YCuSe2 [C2/m, #12], Zr on the Y site
functional: r2SCAN with HSE06 band edges
(+/0) CTL above the VBM: 1.28 eV
(+/0) CTL below the CBM: 0.69 eV

Sr2MgBiSb [Cmc21, #36], H in an interstitial position
functional: r2SCAN+rVV10 with HSE06 band edges
(+/-) CTL above the VBM: 0.32 eV
(+/-) CTL below the CBM: 0.85 eV

AgCuHgSiS4 [I-4], F on S's site
functional: DD-RSH-CAM
(+/-) CTL above the VBM: 1.56 eV
(+/-) CTL below the CBM: 0.34 eV

Ag2InGaSe4 [I-4, #82], antisite Ag on the In sublattice
functional: r2SCAN+rVV10 with HSE06 band edges
remark: further charges may be stable
(-/2-) CTL above the VBM: 0.98 eV
(-/2-) CTL below the CBM: 0.21 eV

BaSb2O6 [P-31m], C on O's site
functional: r2SCAN with HSE06 band edges
remark: further charges may be stable
(2+/0) CTL above the VBM: 3.04 eV
(2+/0) CTL below the CBM: 1.78 eV

Hf2N2S [Immm], F on S's site
functional: DFT-HSE06
(+/0) CTL above the VBM: 2.57 eV
(+/0) CTL below the CBM: 0.63 eV
(0/-) CTL above the VBM: 2.91 eV
(0/-) CTL below the CBM: 0.29 eV

Mg5SeS4 [I4/mmm, #139], vacancy on the Se sublattice
functional: DD-RSH-CAM
remark: further charges may be stable
(2+/+) CTL above the VBM: 2.28 eV
(2+/+) CTL below the CBM: 1.83 eV
(+/0) CTL above the VBM: 2.61 eV
(+/0) CTL below the CBM: 1.50 eV

CaBi2Ta2O9 [Cmc21], interstitial H
functional: r2SCAN with HSE06 band edges
(+/-) CTL above the VBM: 3.61 eV
(+/-) CTL below the CBM: 0.64 eV

Ca2Ta2O7 [C2/m, #12], Nd on the Ca site
functional: r2SCAN with HSE06 band edges
remark: 4f levels left out
(+/0) CTL above the VBM: 5.07 eV
(+/0) CTL below the CBM: 1.18 eV

glassy Se-As (40 at.% As, balance Se), electrons trapped by the film itself, mean of the individual site values
functional: DFT-r2SCAN
remark: the same calculation in HSE06 missed its lab check; a learned potential made the glass
(0/-) CTL above the VBM: 1.03 eV
(-/2-) CTL above the VBM: 0.70 eV
(0/2-) CTL above the VBM: 0.86 eV

rutile SnO2 [P42/mnm], Zn on Sn's site next to interstitial H
functional: DFT-HSE06
remark: the host may rearrange around Zn_Sn–H_i(+1)
(+/0) CTL above the VBM: 0.72 eV
(+/0) CTL below the CBM: 2.12 eV

Ca2Al2O5 [Ima2], interstitial Al
functional: r2SCAN with HSE06 band edges
remark: further charges may be stable
(3+/+) CTL above the VBM: 3.81 eV
(3+/+) CTL below the CBM: 1.49 eV

InGaZnO4 [P2/m, #10], W-Zn pair (W_In–Zn_Ga), alloy in an ordered configuration
functional: DFT-r2SCAN
(2+/+) CTL above the VBM: 1.56 eV
(+/0) CTL above the VBM: 2.08 eV

beta-GaSe, P on the Se site
functional: r2SCAN+rVV10 with HSE06 band edges
(0/-) CTL above the VBM: 0.06 eV
(0/-) CTL below the CBM: 1.82 eV

4H-SiC, Ca on the Si site, 2a site at (0, 0, 0)
functional: DFT-HSE06
(+/0) CTL above the VBM: 0.60 eV
(+/0) CTL below the CBM: 2.54 eV
(0/-) CTL above the VBM: 1.02 eV
(0/-) CTL below the CBM: 2.12 eV
(-/2-) CTL above the VBM: 1.61 eV
(-/2-) CTL below the CBM: 1.54 eV

BaP4Te2 [Pnma], Se on P's site, site 4c at 0.1 0.25 0.67
functional: DD-RSH-CAM
(+/-) CTL above the VBM: 1.06 eV
(+/-) CTL below the CBM: 0.66 eV

Zr3TiO8 [I-42m], O vacancy, site 8i at 0.21 0.21 0.16
functional: DFT-HSE06
remark: further charges may be stable
(2+/0) CTL above the VBM: 4.12 eV
(2+/0) CTL below the CBM: 1.01 eV

La4Zr3O12 [P1, #1], Mg on the La site, 1a site at (0.56, 0.09, 0.26)
functional: DD-RSH-CAM
(2+/+) CTL above the VBM: 1.80 eV
(2+/+) CTL below the CBM: 4.77 eV
(+/-) CTL above the VBM: 1.91 eV
(+/-) CTL below the CBM: 4.66 eV

BaZrN2 [P4/nmm, #129], antisite Zr on the Ba sublattice
functional: DFT-HSE06
remark: further charges may be stable
(2+/+) CTL above the VBM: 2.05 eV
(2+/+) CTL below the CBM: 0.02 eV
(+/0) CTL above the VBM: 2.07 eV
(+/0) CTL below the CBM: 0.00 eV

SrAlF5 [P21/c], F vacancy, site 4e at 0.22 0.61 0.85
functional: DFT-HSE06
(+/0) CTL above the VBM: 7.81 eV
(+/0) CTL below the CBM: 2.01 eV
(0/-) CTL above the VBM: 8.16 eV
(0/-) CTL below the CBM: 1.66 eV

2H-MoSe2, F on the Se site
functional: DD-RSH-CAM
remark: The perfect crystal gains by a distortion that a defect or a carrier set off in another calculation, so it is probably unstable at 0 K, and these numbers are for the undistorted form
(+/0) CTL above the VBM: 0.46 eV
(+/0) CTL below the CBM: 0.99 eV

CaTe2O5 [P21/c, #14], antisite Te on the Ca sublattice
functional: DFT-HSE06
(-/2-) CTL above the VBM: 3.56 eV
(-/2-) CTL below the CBM: 1.15 eV

glassy O-Ta (28.6 at.% Ta, balance O), H in an interstitial position, mean of the individual site values
functional: DFT-r2SCAN
remark: the same calculation in HSE06 failed its lab check; a learned potential made the glass
(+/0) CTL above the VBM: 3.77 eV
(0/-) CTL above the VBM: 2.87 eV
(+/-) CTL above the VBM: 3.32 eV

Ag2CuAsO4 [P1], interstitial H
functional: DFT-HSE06
(+/0) CTL above the VBM: 0.99 eV
(+/0) CTL below the CBM: 0.11 eV

rhombohedral BaTiO3, Cu in an interstitial position
functional: DD-RSH-CAM
remark: further charges may be stable
(3+/2+) CTL above the VBM: 0.87 eV
(3+/2+) CTL below the CBM: 4.35 eV
(2+/+) CTL above the VBM: 3.90 eV
(2+/+) CTL below the CBM: 1.32 eV

Al2BiSb [I-42d, #122], interstitial Sb
functional: DFT-HSE06
remark: further charges may be stable
(+/0) CTL above the VBM: 0.42 eV
(+/0) CTL below the CBM: 0.84 eV

tetragonal KHF2, Ca on the K site
functional: r2SCAN with HSE06 band edges
remark: further charges may be stable
(+/0) CTL above the VBM: 8.62 eV
(+/0) CTL below the CBM: 0.78 eV

InNbO4 [C2/m, #12], vacancy on the Nb sublattice
functional: r2SCAN with HSE06 band edges
(0/-) CTL above the VBM: 2.04 eV
(0/-) CTL below the CBM: 3.02 eV
(-/2-) CTL above the VBM: 2.56 eV
(-/2-) CTL below the CBM: 2.49 eV
(2-/3-) CTL above the VBM: 2.89 eV
(2-/3-) CTL below the CBM: 2.16 eV

BaZnF4 [Cmc21, #36], vacancy on the Ba sublattice
functional: DFT-HSE06
remark: further charges may be stable
(-/2-) CTL above the VBM: 0.72 eV
(-/2-) CTL below the CBM: 6.41 eV

Li2Mg2(SO4)3 [Pbcn], O vacancy, site 8d at 0.18 0.17 0.74
functional: DD-RSH-CAM
remark: further charges may be stable
(2+/0) CTL above the VBM: 3.91 eV
(2+/0) CTL below the CBM: 7.14 eV

Lu6Ge4O17 [P2/c, #13], H in an interstitial position
functional: DD-RSH-CAM
(+/-) CTL above the VBM: 5.22 eV
(+/-) CTL below the CBM: 1.95 eV

Bi2Se3 [C2/m, #12], antisite Bi on the Se sublattice, 4i site at (0.43, 0, 0.14)
functional: r2SCAN+rVV10 with HSE06 band edges
(+/0) CTL above the VBM: 0.84 eV
(+/0) CTL below the CBM: 0.00 eV